formula & symmetry & functional & result \\
\hline
Sc$_2$Cu$_6$Al & P-3m1, No. 164 & DFT-r2SCAN & quadrupole coupling size (Cu) 8.74 MHz; highest NQR line (Cu) 4.79 MHz; field gradient Vzz (Al) -0.11 ×10²¹ V/m²; field gradient's asymmetry (Al) 0.19; quadrupole coupling size (Al) 0.394 MHz; highest NQR line (Al) 0.117 MHz \\
Ni6InAl & P4/mmm & DFT-r2SCAN & quadrupole coupling size (Al) 0.755 MHz; highest NQR line (Al) 0.226 MHz \\
HfSn(BO3)2 & R-3 & DFT-r2SCAN & quadrupole coupling size (O) 3.37 MHz; highest NQR line (O) 0.909 MHz \\
Zr3CuS & Cmcm & DFT-r2SCAN & quadrupole coupling size (S) 1.50 MHz; highest NQR line (S) 0.778 MHz \\
Cu$_4$Zn$_4$Ga & I4/mmm, No. 139 & DFT-r2SCAN & quadrupole coupling size (Zn) 3.14 MHz; highest NQR line (Zn) 0.853 MHz; field gradient Vzz (Ga) 0.48 ×10²¹ V/m²; field gradient's asymmetry (Ga) 0.00; quadrupole coupling size (Ga) 1.99 MHz; highest NQR line (Ga) 0.993 MHz \\
Bi$_6$AsO$_{12}$ & R-3, No. 148 & DFT-r2SCAN & quadrupole coupling size (As) 4.37 MHz; highest NQR line (As) 2.19 MHz \\
LiLu(CO$_3$)$_2$ & R-3, No. 148 & DFT-r2SCAN & quadrupole coupling size (O) 7.56 MHz; highest NQR line (O) 2.03 MHz \\
BaCo$_2$Sn$_8$ & Cccm, No. 66 & DFT-r2SCAN & quadrupole coupling size (Co) 18.6 MHz; highest NQR line (Co) 3.78 MHz \\
Bi2SbS4Br & C2/m & r²SCAN+rVV10 & quadrupole coupling size (Sb) 13.2 MHz; highest NQR line (Sb) 3.50 MHz; field gradient Vzz (Br) -18.1 ×10²¹ V/m²; field gradient's asymmetry (Br) 0.74; quadrupole coupling size (Br) 135 MHz; highest NQR line (Br) 73.5 MHz \\
L10 NiCu & P4/mmm, No. 123 & DFT-r2SCAN & quadrupole coupling size (Cu) 4.02 MHz; highest NQR line (Cu) 2.01 MHz \\
CrCo3Ni4 & I4/mmm & DFT-r2SCAN & quadrupole coupling size (Ni) 4.83 MHz; highest NQR line (Ni) 2.57 MHz \\
KAl(BH4)4 & Fddd & DFT-r2SCAN & quadrupole coupling size (Al) 4.50 MHz; highest NQR line (Al) 1.35 MHz; field gradient Vzz (B) -1.12 ×10²¹ V/m²; field gradient's asymmetry (B) 0.43; quadrupole coupling size (B) 1.10 MHz; highest NQR line (B) 0.565 MHz \\
Ni$_2$CoSe$_4$ & P-1, No. 2 & DFT-r2SCAN & quadrupole coupling size (Co) 11.9 MHz; highest NQR line (Co) 2.33 MHz \\
potassium tetrachloroborate (KBCl$_4$) & P2$_1$/m, No. 11 & r²SCAN+rVV10 & quadrupole coupling size (B) 0.017 MHz; highest NQR line (B) 0.008 MHz \\
HfZrB$_4$ & Pmmm, No. 47 & DFT-r2SCAN & quadrupole coupling size (Zr) 18.0 MHz; highest NQR line (Zr) 5.38 MHz \\
KTiTaO$_5$ & Pnma, No. 62 & DFT-r2SCAN & quadrupole coupling size (Ti) 5.63 MHz; highest NQR line (Ti) 1.08 MHz; field gradient Vzz (Ta) 7.81 ×10²¹ V/m²; field gradient's asymmetry (Ta) 0.98; quadrupole coupling size (Ta) 598 MHz; highest NQR line (Ta) 115 MHz \\
MgCoP2O7 & C2 & r²SCAN+U & quadrupole coupling size (Co) 107 MHz; highest NQR line (Co) 22.3 MHz; field gradient Vzz (P) 6.62 ×10²¹ V/m²; field gradient's asymmetry (P) 0.06 \\
Nb2Ru5AlSi2 & P4/mbm & DFT-r2SCAN & quadrupole coupling size (Al) 2.11 MHz; highest NQR line (Al) 0.633 MHz; field gradient Vzz (Si) 0.65 ×10²¹ V/m²; field gradient's asymmetry (Si) 0.63 \\
LaCu$_2$Zn & P6$_3$/mmc, No. 194 & DFT-r2SCAN & quadrupole coupling size (Cu) 40.3 MHz; highest NQR line (Cu) 20.1 MHz; field gradient Vzz (Zn) 8.51 ×10²¹ V/m²; field gradient's asymmetry (Zn) 0.00; quadrupole coupling size (Zn) 25.1 MHz; highest NQR line (Zn) 7.53 MHz \\
VFeNiRu & Pmmm & DFT-r2SCAN & quadrupole coupling size (Ru) 72.0 MHz; highest NQR line (Ru) 21.6 MHz \\
Cu$_2$MgSiSe$_4$ & Pmn2$_1$, No. 31 & DFT-r2SCAN & quadrupole coupling size (Mg) 2.09 MHz; highest NQR line (Mg) 0.627 MHz; field gradient Vzz (Si) 0.26 ×10²¹ V/m²; field gradient's asymmetry (Si) 0.76 \\
Ti2BiN & P63/mmc & DFT-r2SCAN & quadrupole coupling size (Bi) 569 MHz; highest NQR line (Bi) 94.8 MHz; field gradient Vzz (N) -0.48 ×10²¹ V/m²; field gradient's asymmetry (N) 0.00; quadrupole coupling size (N) 0.237 MHz; highest NQR line (N) 0.178 MHz \\
NiGaTeO$_6$ & P-31c, No. 163 & r²SCAN+U & quadrupole coupling size (O) 6.38 MHz; highest NQR line (O) 1.71 MHz \\
MgHgI$_2$ & R-3m, No. 166 & r²SCAN+rVV10 & quadrupole coupling size (I) 6.35 MHz; highest NQR line (I) 1.91 MHz \\